First-principles data

formula  symmetry  system  theory  result
InGaAlN3  P6_3mc  -  PBEsol  formation energy from the elements -0.59 eV atom⁻¹
Ga2Al2TeS3Se2  P1  -  MACE-MPA-0 (machine-learned potential)  aggregate shear-wave velocity V_S 2.262 km s⁻¹; θ_D^el 252.6 K
MgCdSe2  P-4m2  -  r2SCAN+rVV10  mean Bader effective charge Q_B of Mg 1.65 e; mean Bader effective charge Q_B of Cd 0.81 e; mean Bader effective charge Q_B of Se -1.23 e
BaLa2In2Se7  Pbam  on the r2SCAN+rVV10 structure  PBEsol with ACBN0's U's  calculated bandgap 1.42 eV